DFT results

Formula	Space group	Functional	Result
BaCaMgBi2	Cmc21	r²SCAN+rVV10	Ba root mean square displacement (1D RMSD) at 0 K 0.043 Å; Ca root mean square displacement (1D RMSD) at 0 K 0.055 Å; Mg root mean square displacement (1D RMSD) at 0 K 0.062 Å; Bi root mean square displacement (1D RMSD) at 0 K 0.037 Å
Ba3Fe2RhO9	P63mc	r²SCAN+U	Ba root mean square displacement (1D RMSD) at 0 K 0.036 Å; Fe root mean square displacement (1D RMSD) at 0 K 0.039 Å; Rh root mean square displacement (1D RMSD) at 0 K 0.031 Å; O root mean square displacement (1D RMSD) at 0 K 0.060 Å
SrCuInSe3	P21/m	r²SCAN+rVV10	Sr root mean square displacement (1D RMSD) at 0 K 0.045 Å; Cu root mean square displacement (1D RMSD) at 0 K 0.052 Å; In root mean square displacement (1D RMSD) at 0 K 0.041 Å; Se root mean square displacement (1D RMSD) at 0 K 0.044 Å
MgSeO4	Pnma	r2SCAN	Mg root mean square displacement (1D RMSD) at 0 K 0.056 Å; Se root mean square displacement (1D RMSD) at 0 K 0.035 Å; O root mean square displacement (1D RMSD) at 0 K 0.059 Å
CaMg3(CO3)4	R32	r2SCAN	Ca root mean square displacement (1D RMSD) at 0 K 0.051 Å; Mg root mean square displacement (1D RMSD) at 0 K 0.051 Å; C root mean square displacement (1D RMSD) at 0 K 0.050 Å; O root mean square displacement (1D RMSD) at 0 K 0.060 Å
MgCoF6	R-3	r²SCAN+U	Mg root mean square displacement (1D RMSD) at 0 K 0.052 Å; Co root mean square displacement (1D RMSD) at 0 K 0.036 Å; F root mean square displacement (1D RMSD) at 0 K 0.061 Å
C8H16Ba2O14	P-1	r²SCAN+rVV10	Ba root mean square displacement (1D RMSD) at 0 K 0.041 Å; H root mean square displacement (1D RMSD) at 0 K 0.138 Å; C root mean square displacement (1D RMSD) at 0 K 0.058 Å; O root mean square displacement (1D RMSD) at 0 K 0.075 Å
CsCuO2	Cmcm	r2SCAN	Cs root mean square displacement (1D RMSD) at 0 K 0.048 Å; Cu root mean square displacement (1D RMSD) at 0 K 0.043 Å; O root mean square displacement (1D RMSD) at 0 K 0.067 Å
pyrite-type MnS2	-	r2SCAN	Mn root mean square displacement (1D RMSD) at 0 K 0.050 Å; S root mean square displacement (1D RMSD) at 0 K 0.051 Å
YOs2Si2	I4/mmm	r2SCAN	Y root mean square displacement (1D RMSD) at 0 K 0.039 Å; Os root mean square displacement (1D RMSD) at 0 K 0.027 Å; Si root mean square displacement (1D RMSD) at 0 K 0.043 Å
Ca2ZnAs2	Cmc21	r2SCAN	Ca root mean square displacement (1D RMSD) at 0 K 0.053 Å; Zn root mean square displacement (1D RMSD) at 0 K 0.048 Å; As root mean square displacement (1D RMSD) at 0 K 0.043 Å
Li2Co(SO4)2	P21/c	r²SCAN+U	Li root mean square displacement (1D RMSD) at 0 K 0.085 Å; Co root mean square displacement (1D RMSD) at 0 K 0.043 Å; S root mean square displacement (1D RMSD) at 0 K 0.042 Å; O root mean square displacement (1D RMSD) at 0 K 0.061 Å
CsNdO2	P63/mmc	r2SCAN	Cs root mean square displacement (1D RMSD) at 0 K 0.042 Å; Nd root mean square displacement (1D RMSD) at 0 K 0.033 Å; O root mean square displacement (1D RMSD) at 0 K 0.061 Å
K2MgH4	I4/mmm	r2SCAN	K root mean square displacement (1D RMSD) at 0 K 0.062 Å; Mg root mean square displacement (1D RMSD) at 0 K 0.059 Å; H root mean square displacement (1D RMSD) at 0 K 0.152 Å
CaAuAs	P63/mmc	r2SCAN	Ca root mean square displacement (1D RMSD) at 0 K 0.056 Å; Au root mean square displacement (1D RMSD) at 0 K 0.039 Å; As root mean square displacement (1D RMSD) at 0 K 0.046 Å
monoclinic FeNbO4	P2/c	r²SCAN+U	Fe root mean square displacement (1D RMSD) at 0 K 0.039 Å; Nb root mean square displacement (1D RMSD) at 0 K 0.032 Å; O root mean square displacement (1D RMSD) at 0 K 0.054 Å